First-principles data

Calculations on Mg_{Zn} in ScCo2ZnGe2 (space group #164) (1 in every 6 substituted) with GGA-PBEsol yield a substitution energy of 0.05 eV.

Calculations on Sr_{Pa} in PaP2 (protactinium diphosphide) (space group #129) (1 in every 8 substituted) with r2SCAN+SOC (remark: doubtful: it includes the strain energy of another functional's geometry) yield a substitution energy of 1.16 eV.